First-principles data

| crystal | symmetry | method | magnetisation with non-collinear order allowed [T] | m_net per magnetic atom (spins free to rotate) [μ_B] |
|---|---|---|---|---|
| MnInO3 | P63cm | r2SCAN | 0.00 | 0.00 |